First-principles data

| compound | space group | method | magnetic moment per atom [μB per atom] |
|---|---|---|---|
| RhPt3Zn4 | P4/mmm, #123 | r2SCAN | 0.00 |
| CoAlF5 | Immm, #71 | HSE06 | 0.43 |